Simulation summary

tetragonal Ba$_5$Au$_2$O$_8$ (I4/mmm) was studied in r2SCAN+rVV10, where its volume of the unit cell (Z = 2) equals 517.6 Å³.

β-GeSe2 (P21/c) was studied in r2SCAN+D4, where its volume of the unit cell equals 1434 Å³ and its number of atoms in the cell equals 48.

monoclinic MgCd$_3$HgO$_5$ (Cm) was studied in MACE-MPA-0 (machine-learned potential), where its volume of the unit cell equals 264.5 Å³ and its number of formula units Z equals 2.

cubic Sr$_2$NiPdH$_6$ (Fm-3m) was studied in r2SCAN, where its volume of the unit cell (Z = 4) equals 419.2 Å³ and its volume per atom equals 10.48 Å³.

Within PBEsol, tetragonal Ag$_2$CaSiTe$_4$ (I-42m) is found to have a volume of the unit cell (Z = 2) of 509.6 Å³.

Within PBE+D3(BJ), trigonal ordered CdS$_{0.5}$Se$_{0.5}$ (P3m1) is found to have a volume of the unit cell of 107.4 Å³, a number of atoms in the cell of 4 and a volume per atom of 26.86 Å³.

Within PBEsol, monoclinic Sc$_3$Te$_2$S$_2$ (C2/m) is found to have a volume of the unit cell of 318.2 Å³ and a number of formula units Z of 2.

rhombohedral ScBiMn$_2$O$_6$ (R3) was studied in SevenNet-l3i5 (machine-learned potential), where its volume of the unit cell (hexagonal axes, 30 atoms) equals 365.6 Å³.

FeRu3 (P-6m2) was studied in r2SCAN, where its volume of the unit cell equals 52.80 Å³ and its number of formula units Z equals 1.

tetragonal Ni$_5$LiP (P4/mmm) was studied in r2SCAN+rVV10, where its volume of the unit cell (7 atoms) equals 76.68 Å³.

orthorhombic Y$_4$PdPtAl$_2$ (Pmm2) was studied in r2SCAN, where its volume of the unit cell (Z = 1) equals 188.8 Å³ and its volume per atom equals 23.60 Å³.

tetragonal Hf$_2$Os$_5$B$_2$ (P4/mmm) was studied in r2SCAN, where its volume of the unit cell (Z = 2) equals 252.2 Å³.

Within r2SCAN, orthorhombic Ac$_4$Be$_3$O$_9$ (P2$_1$2$_1$2$_1$) is found to have a volume of the unit cell (64 atoms) of 901.1 Å³ and a volume per atom of 14.08 Å³.

Within r2SCAN, Cs2BaPa2O7 (I4/mmm) is found to have a volume of the unit cell of 471.4 Å³ and a number of atoms in the cell of 24.

Within r2SCAN+rVV10, trigonal Cu$_4$MnTe$_4$ (P-3m1) is found to have a volume of the unit cell (Z = 1) of 199.3 Å³ and a volume per atom of 22.14 Å³.

Within LDA, PbSn2O3 (P21/m) is found to have a volume of the unit cell of 209.7 Å³ and a number of formula units Z of 2.

cubic Hf$_6$AlGaN (F-43m) was studied in PBEsol, where its volume of the unit cell (Z = 4) equals 647.5 Å³.

Within PET-OMat-S (machine-learned potential), orthorhombic HfZrSiGe (Pmm2) is found to have a volume of the unit cell of 148.7 Å³, a number of formula units Z of 2 and a volume per atom of 18.59 Å³.

Within r2SCAN, hexagonal TaW$_2$N$_2$ (P6$_3$/mmc) is found to have a volume of the unit cell of 115.8 Å³, a number of atoms in the cell of 10 and a volume per atom of 11.58 Å³.

Within PBEsol, Mg2SnSiP4 (I-4) is found to have a volume of the unit cell of 363.6 Å³ and a number of formula units Z of 2.

Within rev-vdW-DF2, orthorhombic GeS is found to have a volume of the unit cell (8 atoms) of 166.8 Å³.

Within PBEsol, monoclinic MnFeCo$_3$Ni$_3$ (C2/m) is found to have a volume of the unit cell of 169.2 Å³ and a number of atoms in the cell of 16.

MgAgAs-type ErPdSb was studied in PET-OMat-S (machine-learned potential), where its volume of the unit cell equals 282.5 Å³, its number of formula units Z equals 4 and its volume per atom equals 23.54 Å³.

SnSi4 (C2/m) was studied in r2SCAN, where its volume of the unit cell equals 453.9 Å³ and its number of atoms in the cell equals 20.

Within r2SCAN+rVV10, tetragonal SrLaCo$_2$O$_5$ (P4/mmm) is found to have a volume of the unit cell of 112.1 Å³ and a number of atoms in the cell of 9.

orthorhombic TmRuGe (Pnma) was studied in r2SCAN, where its volume of the unit cell (Z = 4) equals 216.1 Å³.

trigonal PbPdUO$_6$ (P-31c) was studied in r2SCAN, where its volume of the unit cell equals 272.2 Å³ and its number of atoms in the cell equals 18.

Within PET-OMat-S (machine-learned potential), trigonal Co$_2$Al$_3$ (P-3m1) is found to have a volume of the unit cell (5 atoms) of 68.32 Å³.

Sr3Hf2NbO9 (P-3m1) was studied in SevenNet-0 (machine-learned potential), where its volume of the unit cell equals 210.6 Å³ and its number of atoms in the cell equals 15.

Within HSE06, hexagonal Ni$_3$Sb (P6$_3$/mmc) is found to have a volume of the unit cell (8 atoms) of 99.68 Å³.

tetragonal Mg$_4$InSn (P4/mmm) was studied in PET-MAD-S 1.6 (machine-learned potential), where its volume of the unit cell (6 atoms) equals 154.6 Å³ and its volume per atom equals 25.77 Å³.

Within r2SCAN+rVV10, Sr2Ni3 (P-3m1) is found to have a volume of the unit cell (Z = 1) of 122.9 Å³.